When TlSrTaO4 [Cmc21] is calculated with HSE06, the unit cell volume (28 atoms) is 434.6 Å³. We ran PBEsol on tetragonal zircon bismuth orthovanadate [#141] and found that its unit cell volume (24 atoms) is 342.0 Å³. When Ti2VIr3 [#123] is calculated with r2SCAN, the unit cell volume (6 atoms) is 87.13 Å³. When Mo2Co3Si [P63/mmc] is calculated with r2SCAN, the unit cell volume (12 atoms) is 142.9 Å³. We ran vdW-DF3-opt1 on LiTlCl4 [#12] and found that its unit cell volume (12 atoms) is 280.7 Å³ and its volume per atom is 23.39 Å³. We ran r2SCAN on Rb2AgF6 [#139] and found that its unit cell volume is 316.8 Å³, its number of atoms in the cell is 18 and its volume per atom is 17.60 Å³. We ran PBE on gallium(III) arsenide and found that its unit cell volume is 191.9 Å³ and its number of atoms in the cell is 8. We ran r²SCAN+U on K2Cr2O5 [#12] and found that its unit cell volume (18 atoms) is 261.2 Å³. When Co2P2SeS [#4] is calculated with r²SCAN+rVV10, the unit cell volume is 164.7 Å³ and the number of formula units Z is 2. When YZrF6 [#225] is calculated with HSE06, the unit cell volume is 627.4 Å³ and the number of atoms in the cell is 32. We ran r2SCAN on Sr3Lu2Fe2Nb2As2N6S [#107] and found that its unit cell volume is 592.9 Å³ and its number of atoms in the cell is 36. When CsSc3Nb2W2O16 [#13] is calculated with HSE06, the unit cell volume is 619.2 Å³ and the number of formula units Z is 2. When Cs2RbZrCl6 [#166] is calculated with r²SCAN+rVV10, the unit cell volume (hexagonal axes, Z = 3) is 1036 Å³. We ran PBEsol on CdMn2GeO6 [#146] and found that its unit cell volume (hexagonal axes) is 317.8 Å³, its number of atoms in the cell is 30 and its volume per atom is 10.59 Å³. We ran PBEsol on LiCu3 [#221] and found that its unit cell volume is 45.51 Å³, its number of formula units Z is 1 and its volume per atom is 11.38 Å³. We ran r²SCAN+rVV10 on CaSn2Te3 [#164] and found that its unit cell volume (Z = 1) is 193.3 Å³. We ran r2SCAN on HgAsP [Pna21] and found that its unit cell volume (Z = 4) is 301.1 Å³. When YTiN2 [#123] is calculated with PBEsol, the unit cell volume is 47.30 Å³ and the number of atoms in the cell is 4. When Co2ZrGe2 [#69] is calculated with HISS+SOC, the unit cell volume is 280.1 Å³ and the number of formula units Z is 4. We ran PET-OMAD-S (machine-learned potential) on Li2PdIn [#216] and found that its unit cell volume is 251.5 Å³ and its number of atoms in the cell is 16. We ran BEEF-vdW on BaPtNiAl5 [#44] and found that its unit cell volume (Z = 2) is 309.2 Å³. When WTiSiC3 [P3m1] is calculated with PBEsol, the unit cell volume is 71.69 Å³, the number of formula units Z is 1 and the volume per atom is 11.95 Å³. We ran r2SCAN on KInP2S7 [#5] and found that its unit cell volume (22 atoms) is 564.1 Å³. When SnC7 [#215] is calculated with PET-OMAD-S (machine-learned potential), the unit cell volume (8 atoms) is 63.63 Å³ and the volume per atom is 7.954 Å³.